DFT results

r2SCAN meta-GGA run on Cu2C2N3H2Cl2 [Imma] finished: mean Bader charge (Cu) = 0.88 e, mean Bader charge (C) = 1.09 e, mean Bader charge (N) = -0.99 e, mean Bader charge (H) = 0.15 e, mean Bader charge (Cl) = -0.63 e
r2SCAN meta-GGA run on Rh3Co2La2B4 [Fmmm] finished: mean Bader charge (La) = 1.51 e, mean Bader charge (Co) = -0.16 e, mean Bader charge (Rh) = -0.43 e, mean Bader charge (B) = -0.36 e
r2SCAN+rVV10 run on RaAtBr [Pnma] finished: mean Bader charge (Ra) = 1.56 e, mean Bader charge (At) = -0.74 e, mean Bader charge (Br) = -0.82 e
r2SCAN+rVV10 run on VCu2Se4 [P-42m] finished: mean Bader charge (Cu) = 0.40 e, mean Bader charge (V) = 1.38 e, mean Bader charge (Se) = -0.55 e